Calculated properties

Sr2Sb2Te (No. 139) | PBE | volume of the unit cell (10 atoms) 340.9 Å³ | volume per atom 34.09 Å³